DFT results

HISS gives the (110) surface of Au3Sn2Bi2 in C2/m (12.1 Å film) a mean density of states in a window of roughly ±0.2 eV centred on E_F of 0.361 states/eV per atom. r2SCAN predicts that vacancy-mediated C diffusion on the N sublattice in boron nitride in P63/mmc, hexagonal (hexagonal, charge state 0) has a migration barrier in all three dimensions of 5.94 eV and a maximum saddle-point energy of jumps in which the solute moves of 5.04 eV. r2SCAN predicts that YbAgSi in P-62m has an E_f of -0.48 eV per atom. r2SCAN predicts that Ca2Ga2SiO6(OH)2 in I-42m, tetragonal has a fixed-lattice el-ph contribution to dE_g/dT at room temperature of -1.46 meV/K, a band gap ZPR at fixed lattice parameters of -857 meV and a constant-volume vibrational band-gap renormalisation at room temperature of -1097 meV. r2SCAN gives Li2Sr2PuN4 in C2/m, monoclinic a convex hull distance ΔE_hull of 52 meV atom⁻¹, a cohesive energy of 4.11 eV per atom, a mass density of 6.79 g/cm^3 and a formation energy per atom including spin-orbit coupling of -0.919 eV per atom. MACE-MPA-0 (machine-learned potential) gives Bi2Sn3Sb6 in R3m, rhombohedral an atomic volume of 31.6 A^3/atom. r2SCAN predicts that FeGeAsO in Pmc21 has a minimum Fe–O interatomic distance of 2.01 Å, a minimum Ge–O interatomic distance of 2.08 Å and a minimum Fe–As interatomic distance of 2.40 Å. r2SCAN predicts that NH4ZnBP2O8 in P-1, triclinic has an E_f of -1.81 eV per atom. r2SCAN predicts that Mg14GaSi in Amm2, orthorhombic has a C_abs/V of a small sphere in water (400–700 nm) of 5.8 μm²/μm³ and a C_abs/V of a small sphere in water (700–1350 nm) of 1.3 μm²/μm³. r2SCAN predicts that Zr8Fe2Pd in C2/m, monoclinic has an electric field gradient V_zz at Fe of 6.14 ×10²¹ V/m², a η_Q(Fe) of 0.02, an electric field gradient V_zz at Pd of -3.64 ×10²¹ V/m², a η_Q(Pd) of 0.70, a Pd quadrupolar coupling magnitude of 58.1 MHz and a highest Pd NQR frequency of 16.2 MHz. r2SCAN predicts that MgPtZn in Amm2, orthorhombic has a C_abs/V of a small sphere in water (400–700 nm) of 21 μm²/μm³ and a C_abs/V of a small sphere in water (700–1350 nm) of 4.0 μm²/μm³. HSE06 gives Mn2Sn3O8 in P63mc, hexagonal a calculated direct band gap of 1.82 eV. r2SCAN predicts that Sr2CuAuP2 in P-6m2, hexagonal has a minimum Au–P interatomic distance of 2.45 Å, a minimum Cu–P interatomic distance of 2.45 Å and a minimum Sr–Cu interatomic distance of 3.22 Å. r2SCAN predicts that ZrTa2Ge3 in P21/c, monoclinic has an atomic volume of 17.6 A^3/atom. r2SCAN gives Y2CoCuC in P4/mmm, tetragonal a G of 58.7 GPa, an E of 149 GPa, a lateral contraction ratio ν of 0.27, a mass density of 5.91 g/cm^3, a B of 105 GPa and a universal anisotropy factor A_U of 1.5. r2SCAN+rVV10 gives MgSnSb in P21/m an antimony 5p band centre (filled states only, Fermi level at zero) of -2.45 eV. r2SCAN gives BaAg5In7 in Imm2, orthorhombic an unscreened Drude plasma frequency ħω_p of 4.63 eV, a minimum unscreened ħω_p over polarizations of 4.51 eV, a lowest plasmon frequency of 10.06 eV, a plasmonic FOM (−Re ε/Im ε) at 633 nm of 0.87, a solar-weighted absorptance of an optically thick sample of 25 % and a daylight transmission at 10 nm thickness of 18 %. PBEsol predicts that Sc3RuCoGa4 in P-6, hexagonal has an E_f of -0.63 eV per atom. r2SCAN predicts that Ti4In3 in P6/mmm, hexagonal has a nearest-neighbour Ti–Ti distance of 2.29 Å, a nearest-neighbour In–In distance of 2.76 Å and a minimum Ti–In interatomic distance of 2.99 Å. r2SCAN predicts that NbFeSn2 in I4mm has a bandgap calculated with spin–orbit coupling (SOC) of 0.00 eV. HSE06 predicts that a missing S atom (VS) in ordered CdSe0.25S0.75 in Pmn21, orthorhombic (4b (0.25, 0.33, 0.11)) (remark: further charges may be stable) has a trap level E_t − E_v (2+/0) of 1.23 eV and a trap depth E_c − E_t (2+/0) of 0.81 eV. r2SCAN gives Cs2ZnPb in Cmcm, orthorhombic an electron band mass of 0.20 mₑ. r2SCAN+D3(BJ) predicts that ordered Sn0.8Ge0.2S0.8Se1.2 in P3m1, trigonal (remark: without LO-TO splitting) has a highest-frequency Γ mode without LO–TO splitting of 338 cm^-1. r2SCAN predicts that La2MnPt4Ga3 in P-4m2, tetragonal has a calculated band gap E_g of 0.00 eV. r2SCAN gives Fr2RbHgF6 in Fm-3m, cubic a magnetic moment at the Hg site of 0.32 μB. PBEsol predicts that SrGaH5 in P21, monoclinic (fixed BaGaH5 cell) has a lowest optical-branch frequency at the BZ center (negative for an imaginary mode) of 45.25 cm^-1, an ε_∞ (isotropic average) of 4.168 and an orientationally averaged refractive index in the long-wavelength limit of 2.041. r2SCAN+U gives Zn3Fe8GaO16 in Pm, monoclinic a Zn a-axis RMS displacement at 298 K of 0.074 Å, a u_rms(Zn) along b at 298 K of 0.073 Å, a 298 K rms displacement ⟨u_c²⟩^(1/2) of zinc atoms of 0.074 Å, a Fe a-axis RMS displacement at 298 K of 0.071 Å, a u_rms(Fe) along b at 298 K of 0.067 Å and a 298 K rms displacement ⟨u_c²⟩^(1/2) of iron atoms of 0.069 Å. the study of a defect (r2SCAN, against HSE06's band edges) predicts that interstitial F (F_i) in Bi6MoO12 in R-3, rhombohedral has a mid-gap defect formation energy in the most favourable chemical-potential limit of 1.05 eV and a midgap interstitial formation energy E_form relative to the elemental phase of -2.12 eV. r2SCAN+D3(BJ) gives Ca2Li2HfSe5 in C2/m, monoclinic a harmonic mean of the directional hole effective masses of 0.427 mₑ. r2SCAN+rVV10 predicts that AgCuCdSiTe4 in I-4, tetragonal has a G of 19 GPa and an E of 50 GPa. r2SCAN+U+rVV10 predicts that HgFeBrF4 in C2/m, monoclinic has a minimum Fe–F interatomic distance of 1.81 Å, a minimum Hg–F interatomic distance of 2.15 Å and a minimum Hg–Br interatomic distance of 2.45 Å. r2SCAN gives La9YMg2 in P4/mmm, tetragonal an elastic stiffness C11 of 42.9 GPa, an elastic stiffness C12 of 16.6 GPa, an elastic stiffness C13 of 20.0 GPa, an elastic stiffness C33 of 43.1 GPa, an elastic stiffness C44 of 22.6 GPa and an elastic stiffness C66 of 22.8 GPa.